Within r2SCAN, Dy₃CoO₆ (Cmc2₁, #36) (remark: 4f moments left out) is found to have a total magnetic moment per formula unit of 4.0 μB.